DFT results

compound & symmetry & theory & remark & result \\
\hline
BiSbTe & P3m1 & r2SCAN+rVV10 & - & unit cell volume (Z = 3) 301.0 Å³; volume per atom 33.44 Å³ \\
Ga3Al3TeSe2S3 & P31m & rVV10 & - & unit cell volume 300.1 Å³; number of atoms in the cell 12; volume per atom 25.01 Å³ \\
Ga3SbSeS2 & Cm & r2SCAN+rVV10 & - & cell volume (14 atoms) 335.2 Å³ \\
SrMgGaGe2 & I-4m2 & HSE06 & - & cell volume V 225.5 Å³; number of atoms in the cell 10 \\
Pb6Se3TeS2 & P2 & PBEsol & - & unit-cell volume 340.4 Å³; number of atoms in the cell 12 \\
MnIn31As31Te & R3m & r2SCAN+rVV10 & - & unit cell volume (hexagonal axes) 5416 Å³; number of formula units Z 3 \\
Mg2SnTiO6 & P4mm & SevenNet-l3i5 (machine-learned potential) & - & unit cell volume 135.9 Å³; number of formula units Z 1 \\
MnFeB2 & Amm2 & r2SCAN & - & conventional cell volume 66.41 Å³; number of atoms in the cell 8 \\
KZnSb & P6_3/mmc & PET-OMat-S (machine-learned potential) & - & unit-cell volume (Z = 2) 194.4 Å³ \\
wurtzite cadmium(II) telluride & P6_3mc & CHGNet 0.3.0 (machine-learned potential) & - & unit cell volume (4 atoms) 146.2 Å³; volume per atom 36.56 Å³ \\
CaFe2Al3 & P4/mmm & LDA & doubtful: it relaxed to a cell whose proportions differ from the given one's by over 8% & cell volume 86.66 Å³; number of atoms in the cell 6 \\
MgGeSbAsO8 & Cm & r2SCAN+rVV10 & - & volume of the conventional unit cell 278.4 Å³; number of atoms in the cell 24 \\
ZnScO & R-3m & r2SCAN & - & volume of the unit cell (hexagonal axes, 18 atoms) 270.9 Å³; volume per atom 15.05 Å³ \\
Ag2SnSe3 & Imm2 & PBEsol & - & unit cell volume 323.2 Å³; number of atoms in the cell 12 \\
CsRbMg2F6 & Fm-3m & r2SCAN0 & - & cell volume V 554.4 Å³; number of formula units Z 4; volume per atom 13.86 Å³ \\
Al3Nb3N8 & R-3m & PET-OMAD-S (machine-learned potential) & - & cell volume (hexagonal axes) 453.0 Å³; number of formula units Z 3 \\
SnNbF6 & C2/m & r2SCAN & - & cell volume (Z = 2) 302.9 Å³ \\
CuBS2 & I-42d & PBEsol & - & cell volume V 220.5 Å³; number of formula units Z 4 \\
ordered MgS0.5Se0.5 & P-4m2 & r2SCAN+rVV10 & - & unit-cell volume 96.51 Å³; number of atoms in the cell 4 \\
Cs2K3AuO2Te & P-4m2 & r2SCAN+D3(BJ)-ATM & - & volume of the unit cell 299.7 Å³; number of formula units Z 1 \\
niobium monoarsenide & I4_1md & r2SCAN & - & conventional cell volume (Z = 4) 140.7 Å³; volume per atom 17.59 Å³ \\
AuInTe2 & P2_1 & PBEsol & - & volume of the conventional unit cell (8 atoms) 227.8 Å³ \\
TlTaSe3 & Pnma & PBEsol & - & cell volume V 499.5 Å³; number of formula units Z 4 \\
brucite H2MgO2 & P-3m1 & PBE+D3(BJ) & - & volume of the conventional unit cell (Z = 1) 39.41 Å³ \\